DFT results

At the PET-MAD-S 1.6 (machine-learned potential) level, In2GaAlAs4 in P3m1 shows a volume of the conventional unit cell of 204.9 Å³, a number of formula units Z of 1 and a volume per atom of 25.62 Å³.

At the DFT-LDA level, TiSSe in R3m shows a volume of the conventional unit cell (hexagonal axes, Z = 3) of 174.8 Å³ and a volume per atom of 19.42 Å³.

At the PET-MAD-S 1.6 (machine-learned potential) level, Sc9In3N2 in P-3m1 shows a volume of the conventional unit cell of 269.5 Å³, a number of formula units Z of 1 and a volume per atom of 19.25 Å³.

At the GFN1-xTB (tight binding) level, Ga3AlAsP2Sb in Pm shows a volume of the conventional unit cell of 189.8 Å³ and a number of formula units Z of 1.

At the r2SCAN meta-GGA level, MnNi6Al in P4/mmm shows a volume of the conventional unit cell (8 atoms) of 88.56 Å³ and a volume per atom of 11.07 Å³.

According to r2SCAN meta-GGA, RbCsMgCl4 in I4mm has a volume of the conventional unit cell (14 atoms) of 424.5 Å³ and a volume per atom of 30.32 Å³.

According to GGA-PBEsol, YInSc2Al2N6 in Cm has a volume of the conventional unit cell (24 atoms) of 264.3 Å³.

At the PET-OMat-S (machine-learned potential) level, AuGaS2 in P-3m1 shows a volume of the conventional unit cell of 73.42 Å³, a number of formula units Z of 1 and a volume per atom of 18.36 Å³.

According to DFT-LDA, Mn2GeAl in P4/mmm has a volume of the conventional unit cell (Z = 1) of 47.02 Å³.

According to PET-OMat-S+D3(BJ) (machine-learned potential), chalcopyrite zinc germanium diphosphide in I-42d has a volume of the conventional unit cell of 315.6 Å³ and a number of formula units Z of 4.

According to GGA-PBEsol, Rb2NaGaI4 in P2/m has a volume of the conventional unit cell (Z = 1) of 322.6 Å³.

According to BLYP, LaZnAsN in R3m has a volume of the conventional unit cell (hexagonal axes, 12 atoms) of 269.2 Å³.

At the r2SCAN meta-GGA level, Al2O3 (aluminum(III) oxide) in Cc shows a volume of the conventional unit cell (Z = 4) of 252.0 Å³.

At the HSE06 hybrid DFT level, BeHgS2 in Pmn21 shows a volume of the conventional unit cell (Z = 2) of 153.5 Å³ and a volume per atom of 19.18 Å³.

At the r2SCAN+rVV10 level, Rb3CeBi3S8 in R-3m shows a volume of the conventional unit cell (hexagonal axes) of 1350 Å³ and a number of formula units Z of 3.

According to r2SCAN+D3(BJ)-ATM, Ta3VW4 in Cmmm has a volume of the conventional unit cell of 258.1 Å³ and a number of atoms in the cell of 16.